Calculated properties

Compound & Symmetry & Case & Method & Remark & Result & measured \\
\hline
ZnGeO3 & Pmma & - & r2SCAN & - & Ge NQCC (absolute value) 29.4 MHz; highest nuclear quadrupole resonance frequency of germanium 4.85 MHz & - \\
rock salt sodium bromide & Fm$\bar{3}$m, #225 & - & BLYP & - & compression modulus 18 GPa & bulk modulus = 20.4 GPa (shock wave) \\
vanadium dioxyfluoride & Cc, #9 & - & r2SCAN & - & calculated direct gap E$_{g}$^dir 1.84 eV & - \\
amorphous Fe45B26Co18Nb11 & - & - & r2SCAN & a learned potential made the glass & harmonic specific heat at 100 K 0.216 kJ/(kg K); harmonic specific heat at 150 K 0.308 kJ/(kg K); harmonic specific heat at 200 K 0.366 kJ/(kg K); harmonic specific heat at 250 K 0.404 kJ/(kg K); harmonic specific heat at 300 K 0.429 kJ/(kg K); harmonic specific heat at 400 K 0.459 kJ/(kg K) & - \\
Li4MnNbW2O12 & P1 & - & r²SCAN+U & - & Néel transition temperature 19 K; magnetic ordering temperature in the mean-field approximation 29 K; Curie–Weiss θ 12 K; magnon bandwidth W 5.7 meV; maximum spin wave speed c$_{max}$ 1.7 km/s; minimum spin-wave velocity 0.45 km/s & - \\
ordered RbCaP0.5As0.5 & P4mm & - & PET-OMat-S (machine-learned potential) & - & volume per atom 34.7 A^3/atom & - \\
Li$_{2}$ZnSi & P6$_{3}$/mmc, #194 & - & r2SCAN & - & calculated band gap 0.00 eV & - \\
MgZn$_{2}$S$_{3}$ & I$\bar{4}$m2, #119 & at 2 GPa & PBEsol & - & lowest zone-center optical phonon frequency (negative if imaginary) 81.88 cm-1; directionally averaged lattice thermal conductivity κ$_{L}$ at 300 K 15.79 W/mK; κ$_{lat}$ ⊥ c at 300 K 17.74 W/mK; isotopically pure lattice thermal conductivity κ$_{pure}$ at 300 K, averaged over x, y and z 16.43 W/mK & - \\
Cr$_{3}$GeN & P$\bar{4}$2$_{1}$m, #113 & - & r2SCAN & - & average interband dielectric loss factor ε″ over the 800–2500 nm band 33 & - \\
Ti2Mo2S5Te3 & P3m1 & +2.25% uniaxial strain along [1-100] & r²SCAN+D3(BJ) & - & cell parameter a 3.420 Å; c 25.77 Å; mass per unit volume 5.370 g/cm^3; average nearest-neighbor distance ⟨d$_{NN}$⟩ 2.495 Å; shortest center-to-vertex distance in the Mo coordination polyhedron 2.426 Å; d$_{max}$ from Mo to its first coordination shell 2.728 Å & - \\
Y$_{5}$Zr$_{4}$Co$_{4}$ & I4/m, #87 & - & r2SCAN & metallic, and in good metals electrons carry most of the heat & ratio of bulk modulus to shear modulus 1.97; P-wave velocity V$_{P}$ 4.49 km/s; shear-wave speed c$_{s}$ 2.47 km/s; average sound velocity 2.75 km/s; Debye temperature θ$_{D}$ 291 K; glass limit of κ$_{lat}$ 0.66 W/mK & - \\
SrMnIn$_{3}$ & Pm$\bar{3}$m, #221 & - & LDA & doubtful: it includes the strain energy of another functional's geometry & formation enthalpy -0.11 eV/atom & - \\
LaAlSi & I41md & - & r2SCAN & - & average Bader volume per La atom 23.5 Å3; average Bader volume per Al atom 13.8 Å3; average Bader volume per Si atom 31.7 Å3 & - \\
Mg$_{2}$PdSn & Pmmn, #59 & - & r2SCAN & - & calculated band gap including spin-orbit coupling 0.00 eV & - \\
CFN & Imm2, #44 & - & r²SCAN+D3(BJ) & - & m$_{e}$* 0.77 m_0 & - \\
InGaVF$_{6}$ & P312, #149 & - & r²SCAN+U & - & volume per atom 16.3 A^3/atom & - \\
silver carbonate & C2/c, #15 & - & r²SCAN+rVV10 & - & formation enthalpy -0.85 eV/atom & Ag2CO3 (monoclinic, P21/m): formation enthalpy = -506 kJ/mol (298 K) \\
Na4Pm3PuS8 & R-3m & - & r2SCAN & 4f levels left out & E$_{hull}$ 0.0 meV atom⁻¹; mass per unit volume 4.44 g/cm^3; net magnetic moment excluding 4f moments 5 μB per formula unit & - \\
S-Sb-Ge glass (37 at.% Sb and 14 at.% Ge, balance S) & - & - & r²SCAN+rVV10 & a learned potential made the glass & harmonic specific heat at 500 K 0.342 kJ/(kg K); harmonic specific heat at 600 K 0.345 kJ/(kg K) & - \\
Ba$_{2}$Pd$_{6}$Sb & C2/m, #12 & - & r2SCAN & - & Sb NQCC (absolute value) 29.3 MHz; highest nuclear quadrupole resonance frequency of antimony 8.11 MHz & - \\
ordered SrSn$_{0.75}$Si$_{0.25}$ & Pmm2, #25 & +3% uniaxial strain along [001], other dimensions held & MACE-MPA-0 (machine-learned potential) & - & E(ε) − E(0) 6.163 meV atom⁻¹; tension-positive uniaxial stress 1.898 GPa & - \\
Ti$_{2}$RuMoN$_{2}$ & Imm2, #44 & - & HISS & - & volume per atom 11.3 A^3/atom & - \\
AsSe2 & C2 & - & optB86b-vdW & - & interlayer sliding barrier 2.69 meV Å⁻²; interlayer slip barrier (harder-to-shear interface if there are two) 2.69 meV Å⁻² & - \\
CsAl$_{3}$Te$_{5}$ & P2$_{1}$/c, #14 & - & r²SCAN+rVV10 with independent particles and HSE06's gap & - & Abbe number 9.6 & - \\